Simulation summary

1. NdScSb [I4/mmm], (101) surface, ending in half a plane of Sc over Nd: r2SCAN+rVV10 (remark: 4f moments left out) site-projected magnetic moment of the outermost Sc atoms 0.55 μB
2. (001) tetragonal CeRu2Si2 surface [I4/mmm, no. 139], a half-occupied layer of Ce termination above Si: DFT-r2SCAN site-projected magnetic moment of the outermost Ce atoms 1.03 μB
3. (10-14) rhombohedral KGdS2 surface [R-3m, no. 166], S termination above KGd: r2SCAN+rVV10 site-projected magnetic moment of the outermost Gd atoms 6.96 μB
4. (001) monoclinic Lu2Cr2C3 surface [C2/m, no. 12], Lu termination above C: DFT-r2SCAN site-projected magnetic moment of the outermost Cr atoms 0.41 μB
5. (10-1) monoclinic Y2Co surface [C2/m, no. 12], Y termination above Y and Co: DFT-r2SCAN site-projected magnetic moment of the outermost Co atoms 0.46 μB
6. (101) tetragonal Ba2TmCu3O6 surface [P4/mmm, no. 123], CuO termination above Ba: DFT-r2SCAN (remark: 4f moments left out) site-projected magnetic moment of the outermost Cu atoms 0.36 μB
7. (100) cubic U4Tc7Ge6 surface [Im-3m, no. 229], a half-occupied layer of U4Tc2 termination above Ge: DFT-r2SCAN site-projected magnetic moment of the outermost U atoms 1.66 μB, site-projected magnetic moment of the outermost Tc atoms 0.30 μB
8. (111) Heusler Ru2FeSn surface, a half-occupied layer of Fe termination above Ru: DFT-r2SCAN site-projected magnetic moment of the outermost Fe atoms 3.30 μB, site-projected magnetic moment of the outermost Ru atoms 1.00 μB
9. D023 MnPd3 [I4/mmm], (101) surface, ending in half a plane of Pd over Mn, Pd and Pd: DFT-r2SCAN site-projected magnetic moment of the outermost Mn atoms 4.27 μB